First-principles data

Q: What does HSE06 give for NbAl (space group Pnma)?
A: The volume is 16.6 Å³ per atom.

Q: What does r²SCAN give for TaTiGe2Si2 (space group F222, no. 22)?
A: The volume is 15.0 Å³ per atom.